First-principles data

KMgBi [P4/nmm] by r²SCAN → conventional cell volume 201.4 Å³, number of formula units Z 2
Mg2Pd3Zn [P4/mmm] by HSE06 → volume of the conventional unit cell (Z = 1) 91.37 Å³
ordered In0.2Al0.8As0.8Sb0.2 [R3m] by PBEsol → unit cell volume (hexagonal axes) 752.2 Å³, number of atoms in the cell 30
CaCuTiO4 [I4mm] by PBE → unit cell volume 156.8 Å³, number of atoms in the cell 14, volume per atom 11.20 Å³
ScCoSn [Fmmm] by PBEsol → unit cell volume (Z = 8) 413.2 Å³, volume per atom 17.22 Å³
α-SnO [P4/nmm] by rev-vdW-DF2 → unit cell volume (4 atoms) 71.65 Å³
Fr4NaCl5 [R-3m] by r2SCAN+rVV10 → cell volume V (hexagonal axes) 1160 Å³, number of formula units Z 3
CuAgHgSiS4 [Pc] by HSE06 → cell volume (16 atoms) 335.7 Å³
Cd2SnGeO6 [R3] by PBE → cell volume (hexagonal axes) 356.2 Å³, number of formula units Z 3, volume per atom 11.87 Å³
Hf2MoPd [P4/mmm] by PBEsol → cell volume V 70.56 Å³, number of atoms in the cell 4, volume per atom 17.64 Å³
CaMgP2S6 [R3] by r²SCAN → conventional cell volume (hexagonal axes, Z = 3) 704.1 Å³
enargite-type Cu3PS4 by HSEsol → unit cell volume (Z = 2) 270.9 Å³, volume per atom 16.93 Å³
VGe2 [P6222] by r²SCAN → unit cell volume (9 atoms) 129.7 Å³, volume per atom 14.42 Å³
Sr2NiRuO6 [P4/mnc] by r2SCAN+U → volume of the conventional unit cell (20 atoms) 240.4 Å³
TaNbC [Pmc21] by PBEsol → volume of the unit cell 164.1 Å³, number of formula units Z 4, volume per atom 13.68 Å³
B3 MgTe by PBE → unit cell volume (8 atoms) 275.5 Å³
Cs2KMnF6 [Fm-3m] by PBE0 → volume of the conventional unit cell 757.2 Å³, number of formula units Z 4
Li16Sb2N8O [R-3] by SevenNet-0 (machine-learned potential) → cell volume (hexagonal axes) 809.7 Å³, number of formula units Z 3
CoMoCl6 [C2] by r2SCAN+U → volume of the unit cell 411.5 Å³, number of formula units Z 2
wurtz-stannite Cu2CdSiS4 by r²SCAN → unit cell volume 305.4 Å³, number of atoms in the cell 16
ScCu4Sn [F-43m] by LDA → unit-cell volume (Z = 4) 332.3 Å³
vacancy-ordered double perovskite Cs2SnCl6 [Fm-3m] by LDA → conventional cell volume 963.5 Å³, number of formula units Z 4
TiCo2Sn [P4/mmm] by PBEsol → volume of the unit cell 54.92 Å³, number of formula units Z 1, volume per atom 13.73 Å³
AlB2-type NbB2 by r²SCAN → volume of the conventional unit cell 28.04 Å³, number of atoms in the cell 3
ordered GaP0.5As0.5 [Pmn21] by PET-OMAD-S (machine-learned potential) → conventional cell volume 170.7 Å³, number of atoms in the cell 8
Gd7MnSc8O16 [R-3m] by r²SCAN → unit cell volume (hexagonal axes) 1638 Å³, number of formula units Z 3
Bi2Se2BrCl [Pm] by r2SCAN+D3(BJ) → cell volume 186.4 Å³, number of formula units Z 1
Nb2InB3 [Cmmm] by r²SCAN → cell volume V 304.1 Å³, number of formula units Z 4
RbLiZn3O4 [Cm] by r²SCAN → unit cell volume (18 atoms) 227.0 Å³, volume per atom 12.61 Å³
Cs2Au4AsP [Amm2] by MACE-MPA-0+D3(BJ) (machine-learned potential) → unit cell volume 518.4 Å³, number of formula units Z 2, volume per atom 32.40 Å³
La3Rh4Ga4 [Immm] by r²SCAN → unit cell volume (22 atoms) 459.7 Å³
MoCu5 [R32] by PBEsol → volume of the unit cell (hexagonal axes) 219.2 Å³, number of atoms in the cell 18